Calculated properties

crystal  space group  method  remark  total magnetic moment per formula unit [μB]
SrCu3Sn4O12  Im-3  r2SCAN+U  -  3.0
alpha-CrO$_{4}$Sr$_{2}$  I4/mmm  LDA  other calculations of this phase find no net moment  1.80
As$_{2}$Ra$_{3}$S$_{8}$  C2/c  r2SCAN+rVV10  -  0.00
fcc CoH  -  r2SCAN  -  0.00